First-principles data

At the r2SCAN+D3(BJ) level, Zr3TiSe8 (R-3m) shows a calculated minimum direct band gap of 0.232 eV.